crystal & space group & functional & result & lab value \\
\hline
Cs₂AgBr₃ & Pnma & r²SCAN+rVV10 & energy above hull 3 meV/atom; cohesive energy 3.05 eV/atom; density 4.46 g/cm³ & - \\
Sr₆IrN & C2/m & r²SCAN+rVV10 & energy above hull 93 meV/atom; cohesive energy 3.28 eV/atom; density 4.06 g/cm³; formation energy with spin-orbit coupling -0.257 eV/atom & - \\
V4O7F5 & P1 & r²SCAN+U & energy above hull 17 meV/atom; density 3.52 g/cm³ & - \\
AlSbO3 & R-3 & r²SCAN+rVV10 & energy above hull 1 meV/atom; cohesive energy 5.43 eV/atom; density 4.70 g/cm³; formation energy with spin-orbit coupling -2.407 eV/atom & - \\
CsNa₃Hg₄F₁₂ & Im3̄ & DFT-r2SCAN & energy above hull 38 meV/atom; cohesive energy 2.94 eV/atom; density 6.35 g/cm³; formation energy with spin-orbit coupling -2.113 eV/atom & - \\
PtI₃ & C2/c & r²SCAN+rVV10 & energy above hull 0.0 meV/atom; cohesive energy 2.80 eV/atom; density 7.21 g/cm³; formation energy with spin-orbit coupling -0.156 eV/atom & density 7.414 g/cm³; Pt2I6 (phase not stated): formation enthalpy -168 kJ/mol \\
K₂NiS₂ & Immm & DFT-r2SCAN & energy above hull 0.0 meV/atom; cohesive energy 3.48 eV/atom; density 2.95 g/cm³ & - \\
Rb6SbO5Cl & F-43m & r²SCAN+rVV10 & energy above hull 84 meV/atom; cohesive energy 3.43 eV/atom; density 3.44 g/cm³; formation energy with spin-orbit coupling -1.633 eV/atom & - \\